Calculated properties

When NO3Sr2Ta (space group No. 63) is calculated with r2SCAN, the conventional cell volume (28 atoms) is 413.1 Å³ and the volume per atom is 14.75 Å³.

We ran r2SCAN on thiospinel CuIr2S4 and found that its unit cell volume (Z = 8) is 961.1 Å³.

We ran PBEsol on Ca4Se3Te (space group No. 221) and found that its cell volume (8 atoms) is 215.5 Å³ and its volume per atom is 26.94 Å³.

We ran r2SCAN on O4ScTa (space group No. 15) and found that its unit-cell volume is 264.0 Å³, its number of atoms in the cell is 24 and its volume per atom is 11.00 Å³.

We ran r2SCAN on CGe11Si2 (space group No. 160) and found that its unit-cell volume (hexagonal axes) is 877.6 Å³ and its number of formula units Z is 3.

When F7Na2Os (space group No. 12) is calculated with r2SCAN, the conventional cell volume is 320.2 Å³, the number of formula units Z is 2 and the volume per atom is 16.01 Å³.

We ran MACE-MPA-0 (machine-learned potential) on Hf2TiVN4 (space group P2/m) and found that its conventional cell volume (Z = 1) is 83.98 Å³.

When TaTi3CN (space group Imm2) is calculated with r2SCAN, the unit cell volume is 158.4 Å³ and the number of formula units Z is 2.

We ran r2SCAN+rVV10 on Ga4SnSb2Te (space group I-42m) and found that its volume of the unit cell (Z = 2) is 464.2 Å³.

When TiAg (space group Pm-3m) is calculated with r2SCAN, the conventional cell volume (Z = 1) is 34.87 Å³ and the volume per atom is 17.43 Å³.

We ran SevenNet-0 (machine-learned potential) on AlNiSn (space group No. 107) and found that its conventional cell volume is 104.4 Å³ and its number of formula units Z is 2.

We ran r2SCAN on Al3BaCuO12Si3 (space group No. 147) and found that its unit cell volume (40 atoms) is 560.8 Å³.

We ran HSE06 on BeN4Si2Zn (space group No. 4) and found that its cell volume is 148.8 Å³ and its number of atoms in the cell is 16.

We ran PET-OMat-S (machine-learned potential) on AgPdSn8 (space group No. 21) and found that its unit-cell volume (Z = 2) is 516.4 Å³ and its volume per atom is 25.82 Å³.

When Co2Fe3Mn (space group No. 123) is calculated with PBE, the unit cell volume is 69.02 Å³ and the number of atoms in the cell is 6.

When AlNbPd6 (space group No. 123) is calculated with r2SCAN, the unit-cell volume is 119.0 Å³, the number of formula units Z is 1 and the volume per atom is 14.88 Å³.